DFT results

Compound & Symmetry & Functional & Theoretical E$_{g}$ (direct) [eV] \\
\hline
Bi$_{2}$MoO$_{6}$ & Cmce, No. 64 & r2SCAN & 0.62 \\